Calculated properties

[r2SCAN+rVV10 shifted to the HSE06 gap] RbTlRuBr6 in P312: long-wavelength limit of the optical refractive index n∞ = 2.58, high-frequency dielectric constant = 6.67, Δn(λ → ∞) = 0.836, Δn(589 nm) = 1.793, absorption threshold for vertical transitions at α = 1 μm⁻¹ = 1.38 eV, calculated absorption onset energy minus bandgap = 0.16 eV
[DFT-r2SCAN] Y3PtZn3Si2 in #189: bare conduction-electron plasma energy Ep = 2.82 eV, minimum unscreened plasma energy over polarizations = 2.73 eV, lowest bulk plasmon energy = 14.52 eV, solar absorptance of an opaque sample = 50 %, luminous transmittance T_lum for a 10 nm thin film = 26 %, hyperbolic bandwidth = 0.00 eV